| Crystal | Space group | Theory | Result |
|---|---|---|---|
| K2MnO4 | Pnma | r²SCAN+U | cell volume V (Z = 4) 457.5 Å³ |
| CsCdAsO4 | R-3 | r2SCAN meta-GGA | cell volume V (hexagonal axes, 42 atoms) 790.4 Å³; volume per atom 18.82 Å³ |
| LiTiRh2 | Fm-3m | DFT (PBEsol) | cell volume V 209.5 Å³; number of formula units Z 4; volume per atom 13.09 Å³ |
| ordered MgS0.2Se0.8 | I4/mmm | BEEF-vdW | cell volume V 409.9 Å³; number of atoms in the cell 20 |
| NbMo3S6Se2 | Pm | PBE+D3(BJ) | cell volume V 217.9 Å³; number of formula units Z 1 |
| BiVC2 | R3m | PBE+D3(BJ) | cell volume V (hexagonal axes) 197.7 Å³; number of formula units Z 3 |
| Ni4Si3Ge | Pm | DFT (PBE) | cell volume V (8 atoms) 100.9 Å³ |
| W3MoSe2Te6 | P3m1 | r²SCAN+rVV10 | cell volume V 291.9 Å³; number of formula units Z 1; volume per atom 24.33 Å³ |
| HgSnSe | Cmme | PET-OMat-S (machine-learned potential) | cell volume V 350.9 Å³; number of formula units Z 4 |
| MgYCuP2 | P3m1 | vdW-DF2 | cell volume V 101.3 Å³; number of formula units Z 1 |
| Ca3CoGe2O8 | C2/c | PBE+U | cell volume V (56 atoms) 727.4 Å³ |
| Tm2V2O7 | P-1 | r²SCAN+U | cell volume V 308.0 Å³; number of atoms in the cell 22 |